Calculated properties

formula & space group & functional & result \\
\hline
Hf3TiZn8 & P3m1, trigonal & r²SCAN & unit cell volume 189.6 Å³; number of formula units Z 1 \\
MoRe2C & P-3m1, trigonal & revTPSS & unit cell volume 99.60 Å³; number of formula units Z 2 \\
RbNaFe2O4 & Pc, monoclinic & GGA-PBE & unit cell volume 252.6 Å³; number of atoms in the cell 16 \\
KMn(SeO3)2 & P-1, triclinic & r2SCAN+U & unit cell volume (Z = 1) 156.6 Å³ \\
L12 TaRh3 & Pm-3m, cubic & PET-OMATPES (a learned potential that was trained on r2SCAN), at its own relaxed structure and not DFT's & unit cell volume (4 atoms) 57.92 Å³ \\
MnCo6Pt & Pmm2 & MACE-MPA-0 (machine-learned potential) & unit cell volume 95.06 Å³; number of atoms in the cell 8; volume per atom 11.88 Å³ \\
NaInSe2 & R-3m, rhombohedral & r2SCAN+rVV10 & unit cell volume (hexagonal axes) 283.9 Å³; number of atoms in the cell 12 \\
Rb2As3 & Fmmm, orthorhombic & r2SCAN+rVV10 & unit cell volume (Z = 8) 1381 Å³ \\
ZrSnO4 & C2/c & GGA-PBEsol & unit cell volume (Z = 4) 273.3 Å³ \\
TaZr3C2N2 & Cmmm, orthorhombic & r²SCAN & unit cell volume (16 atoms) 192.6 Å³; volume per atom 12.04 Å³ \\
CoRhPd & I4mm, tetragonal & r²SCAN & unit cell volume (Z = 2) 80.76 Å³ \\
CrRu3 & Pm-3m, cubic & PET-OMat-S (machine-learned potential) & unit cell volume (4 atoms) 53.50 Å³ \\
LaSiBO5 stillwellite & P31, trigonal & r²SCAN & unit cell volume 277.0 Å³; number of atoms in the cell 24; volume per atom 11.54 Å³ \\
BaSrHgPb & F-43m, cubic & GGA-PBEsol & unit cell volume 548.6 Å³; number of atoms in the cell 16 \\
alpha-W & - & GFN1-xTB (tight binding) & unit cell volume (2 atoms) 34.18 Å³ \\
WAl8 & I4/mmm, tetragonal & GGA-PBEsol & unit cell volume 282.8 Å³; number of formula units Z 2 \\
ZrGe2 & Fddd, orthorhombic & LDA & unit cell volume 414.1 Å³; number of atoms in the cell 24; volume per atom 17.26 Å³ \\
MgCo3Al2 & P4/mmm, tetragonal & r²SCAN & unit cell volume 72.12 Å³; number of formula units Z 1 \\
Y6ScInN8 & P2/m, monoclinic & GGA-PBEsol & unit cell volume 219.1 Å³; number of formula units Z 1 \\
Sc3S & R-3c, rhombohedral & SevenNet-l3i5 (machine-learned potential) & unit cell volume (hexagonal axes, Z = 6) 545.4 Å³; volume per atom 22.72 Å³ \\
BaBeAsH & P3m1, trigonal & r²SCAN & unit cell volume (4 atoms) 74.08 Å³ \\
Ta4CoSi & I422, tetragonal & SG4 & unit cell volume (12 atoms) 186.2 Å³; volume per atom 15.51 Å³ \\
BaLa2O4 & Cmcm, orthorhombic & HSE06 & unit cell volume 512.5 Å³; number of formula units Z 4 \\
DyCl3 & C2/m, monoclinic & r²SCAN & unit cell volume 512.2 Å³; number of formula units Z 4 \\
RhBO3 & P63/m, hexagonal & r²SCAN & unit cell volume 102.6 Å³; number of formula units Z 2; volume per atom 10.26 Å³ \\
WNbS2Te2 & P3m1, trigonal & rVV10 & unit cell volume 139.7 Å³; number of formula units Z 1 \\
InGa2As3 & C2221, orthorhombic & GGA-PBE & unit cell volume 617.1 Å³; number of atoms in the cell 24 \\
WGeSi & I4mm, tetragonal & SevenNet-l3i5 (machine-learned potential) & unit cell volume 86.98 Å³; number of atoms in the cell 6; volume per atom 14.50 Å³ \\
BaSrMo2O6 & P4/mmm, tetragonal & GGA-PBE & unit cell volume (10 atoms) 133.0 Å³ \\
WMoReS6 & Cm, monoclinic & r2SCAN+D3(BJ) & unit cell volume (Z = 2) 321.4 Å³ \\
Cs2TaBr2Cl2I2 & Fmmm, orthorhombic & MACE-MPA-0 (machine-learned potential) & unit cell volume 1488 Å³; number of formula units Z 4 \\
LaPt2Al & R-3m, rhombohedral & GGA-PBEsol & unit cell volume (hexagonal axes, Z = 3) 243.8 Å³ \\